First-principles data

Compound  Space group  Functional  Result
orthorhombic YHgGa₂Al  F222, no. 22  HSE12  volume of the unit cell (Z = 4) 400.8 Å³
cubic CoNi₅Te₈  F4̄3m, no. 216  DFT (r2SCAN)  cell volume (Z = 4) 1200 Å³
rhombohedral TiTaC₂  R3̄m, no. 166  DFT (PBEsol)  cell volume (hexagonal axes) 125.7 Å³; number of atoms in the cell 12; volume per atom 10.48 Å³
rhombohedral MgNiO₃  R3̄, no. 148  DFT (r2SCAN)  volume of the conventional unit cell (hexagonal axes) 278.7 Å³; number of atoms in the cell 30